| formula | symmetry | method | maximum altermagnetic spin splitting [eV] | average AM spin splitting [eV] | energy gain of the most stable altermagnetic configuration over the lowest non-altermagnetic one [meV per magnetic atom] |
|---|---|---|---|---|---|
| MoNaF₄ | I4₁md, no. 109 | r2SCAN meta-GGA | 0.07 | 0.017 | 7.1 |
| VFeNiO₅ | C2/c, no. 15 | r2SCAN+U | 0.35 | 0.076 | 21.4 |